Simulation summary

PBEsol gives orthorhombic Sn2W [Fddd] a bulk modulus of 140 GPa.
r²SCAN predicts that SrPdCuAl [R3m] has a bulk modulus of 61 GPa.